Calculated properties

1. Mg2GaSbN4 (Pmn21, no. 31), V_Sb: DD-RSH-CAM (+3/+2) charge transition level above the VBM 1.82 eV, (+3/+2) charge transition level below the CBM 1.41 eV, (+2/+1) charge transition level above the VBM 2.06 eV, (+2/+1) charge transition level below the CBM 1.16 eV, (+1/0) charge transition level above the VBM 2.48 eV, (+1/0) charge transition level below the CBM 0.74 eV
2. CdIn (I41/a, no. 88): DFT-r2SCAN E_f 0.0 eV/atom